PBEsol+DMFT gives TiPd2Sn [I4/mmm] an electronic heat capacity coefficient γ of 5.640 mJ/(mol K²).
PBEsol+DMFT predicts that hcp cobalt metal (Co) (under uniaxial strain of +1% in the [1-100] direction) has an electronic heat capacity coefficient γ of 13.17 mJ/(mol K²). In experiments on unstrained Co (hex, P63/mmc), the Sommerfeld coefficient is 4.7 mJ/(mol K²).
PBEsol+DMFT predicts that CsVTe3 [C2221] (on the lattice of CsVSe3) has an electronic heat capacity coefficient γ of 3.700 mJ/(mol K²).
PBEsol+DMFT predicts that Mg2Ru2P [P4/mbm] has an electronic heat capacity coefficient γ of 3.945 mJ/(mol K²).
PBEsol+DMFT gives a (001)-oriented film of TiPtAu (slab thickness of about 8 Å, surface indexed in the ordered cell) an electronic heat capacity coefficient γ of 8.316 mJ/(mol K²).
PBEsol+DMFT gives MnFeW2P4 [P-3m1] (1/1 superlattice) an electronic heat capacity coefficient γ of 31.952 mJ/(mol K²).
PBEsol+DMFT gives NbWCN [Amm2] an electronic heat capacity coefficient γ of 1.056 mJ/(mol K²).
PBEsol+DMFT gives Ti2FeIr2NiAl2 [P-4m2] an electronic heat capacity coefficient γ of 12.816 mJ/(mol K²).
PBEsol+DMFT predicts that cobalt cyanamide (CoCN2) [P6_3/mmc] has an electronic heat capacity coefficient γ of 5.224 mJ/(mol K²).
PBEsol+DMFT predicts that TiBrI2 [Ama2] (under uniaxial strain of +2% in the [010] direction) has an electronic heat capacity coefficient γ of 53.72 mJ/(mol K²).
PBEsol+DMFT predicts that nickel monogermanide (NiGe) [P4/nmm] has an electronic heat capacity coefficient γ of 1.626 mJ/(mol K²).
PBEsol+DMFT gives the (010) surface of MgZrNi2 [Amm2] (5.0-Å-thick slab) an electronic heat capacity coefficient γ of 9.520 mJ/(mol K²).